DFT results

With r²SCAN, we obtain for Ni5Ir2Al5Si3 (R3m) a theoretical density of 7.89 g cm⁻³, an E_compound − E_competing phases of 65 meV per atom, a cohesive energy of 5.26 eV per atom and an electronic DOS g(EF) of 0.31 per eV per atom.